First-principles data

GFN1-xTB (tight binding) gives rhombohedral GeSi4 (R-3m, no. 166) a cell volume (hexagonal axes) of 672.2 Å³, a number of formula units Z of 6 and a volume per atom of 22.41 Å³.
r²SCAN gives tetragonal Cu6AlGe (P4/mmm, no. 123) a cell volume (Z = 1) of 97.75 Å³.
PBE predicts that Sr2AuP2 (P63/mmc) has a cell volume of 508.4 Å³, a number of formula units Z of 4 and a volume per atom of 25.42 Å³.
r²SCAN gives orthorhombic Ba2CuO3 (Immm, no. 71) a cell volume of 204.2 Å³ and a number of atoms in the cell of 12.
TM gives monoclinic PdAuO2 (P2/m, no. 10) a cell volume of 55.11 Å³ and a number of atoms in the cell of 4.
PET-OMAD-S (machine-learned potential) gives orthorhombic LaTaN2O (Fmmm, no. 69) a cell volume of 520.8 Å³, a number of formula units Z of 8 and a volume per atom of 13.02 Å³.
r²SCAN gives orthorhombic W2GeSiTe8 (Pmmm, no. 47) a cell volume of 344.0 Å³ and a number of formula units Z of 1.
r²SCAN gives tetragonal Sc2CoNi (P4/mmm, no. 123) a cell volume (Z = 1) of 62.32 Å³.
r²SCAN predicts that Sc3Mg2In3 (Immm) has a cell volume of 359.2 Å³ and a number of atoms in the cell of 16.
HSE06 predicts that rhombohedral CdGaAsSe (R3m, no. 160) has a cell volume (hexagonal axes) of 308.1 Å³ and a number of atoms in the cell of 12.
r²SCAN predicts that rhombohedral K2TlAlF6 (R-3, no. 148) has a cell volume (hexagonal axes) of 494.1 Å³ and a number of formula units Z of 3.
r²SCAN predicts that monoclinic Fe4GeAs3 (Pm, no. 6) has a cell volume of 111.7 Å³ and a number of atoms in the cell of 8.
MACE-MPA-0 (machine-learned potential) gives L12 ScGa3 (Pm-3m, no. 221) a cell volume (Z = 1) of 70.25 Å³ and a volume per atom of 17.56 Å³.
OFR2 predicts that hexagonal LaZnGe (P-6m2, no. 187) has a cell volume of 67.48 Å³ and a number of atoms in the cell of 3.
PET-MAD-S 1.6 (machine-learned potential) predicts that tetragonal Rb2VSeCl5 (I4mm, no. 107) has a cell volume (18 atoms) of 490.8 Å³.
PBE predicts that tetragonal Hf3Si2 (P4/mbm, no. 127) has a cell volume (Z = 2) of 181.9 Å³.